SrHfSn2O6 in F-43m by r2SCAN meta-GGA (remark: doubtful) → orientationally averaged effective hole mass (harmonic average) 1.035 m0
Ta3W(PO4)6 in R3, no. 146, T = 300 K by r2SCAN+U → thermal-conductivity-weighted median phonon group velocity 3.0 km s⁻¹
TaZn7 in Fm-3m, +1.5% uniaxial strain along [111] by DFT (PBEsol) (remark: doubtful) → strain-induced change in total energy 1.007 meV atom⁻¹
Ti4N3 in Cmmm by r2SCAN meta-GGA → high-frequency edge of the phonon DOS 637 cm-1, phonon band centre 390 cm-1, Debye temperature from the mean phonon frequency 747 K, largest gap in the phonon spectrum 94 cm-1, zero-point energy (ZPE) 72.4 meV atom⁻¹, c_v at 298 K 0.553 J/g·K